1. CdAl4As4Se (space group R3m): HSE net magnetic moment 0.00 μB/formula unit
2. K2MnV2O7 (space group C2/c): r²SCAN+rVV10 magnetic moment per formula unit 0.00 μB
3. Sr6AgZn2 (space group C2/m): r²SCAN magnetic moment per formula unit 0.33 μB
4. In6Ti2O13 (space group R-3): r²SCAN magnetic moment per formula unit 0.00 μB
5. AsTeO4F (space group P4/n): r²SCAN+D4 total magnetic moment 0.00 μB per formula unit
6. VMo2 (space group C2/m): r²SCAN net magnetic moment 0.00 μB/formula unit
7. Ga4OSe4 (space group Cm): r²SCAN magnetic moment 0.00 μB per formula unit
8. Co3Ni (space group Pm-3m): r²SCAN total magnetic moment 6.27 μB per formula unit
9. BaBi2O4 (space group C2/m): r²SCAN magnetic moment 0.00 μB/formula unit
10. La2MnAlSe6 (space group P4/mmm): GGA-PBEsol (remark: another spin order may be lower) net moment per formula unit 3.77 μB
11. BaCu(SeO3)2 (space group C2/c): r²SCAN magnetic moment per formula unit 0.00 μB
12. K2MgTe2 (space group Ibam): r²SCAN magnetic moment per formula unit 0.00 μB
13. LiCuZrS3 (space group Cmc21): r²SCAN+rVV10 magnetic moment 0.00 μB/formula unit
14. ZnSnP2 (space group R-3m): r²SCAN+rVV10 magnetic moment 0.00 μB/formula unit
15. Mn2Pd3Cu (space group P4/mmm): DFT-LDA magnetic moment 0.00 μB per formula unit
16. Rb2TlPt3Ir3B7N7Te12 (space group P3): r²SCAN+rVV10 magnetic moment per formula unit 0.00 μB
17. K2CuBi (space group Cmcm): GGA-PBE total spin moment per formula unit 0.00 μB
18. Li2Ni3GaO6 (space group C2): PBE+U (remark: another spin order may be lower) net magnetic moment 5.00 μB/formula unit
19. FeSbO3 (space group P21/c): r²SCAN+U total spin moment per formula unit 0.00 μB
20. HgPt2I6 (space group C2/c): r²SCAN+rVV10 net magnetic moment 0.00 μB per formula unit
21. ZnO (space group F-43m): r²SCAN net magnetic moment 0.00 μB per formula unit
22. PdTe2 (space group R-3m): optB86b-vdW magnetic moment 0.00 μB/formula unit
23. TaCoNi4 (space group F-43m): r²SCAN net moment 2.11 μB/formula unit
24. MnP-type CoAs: r²SCAN total spin moment 0.3 μB/formula unit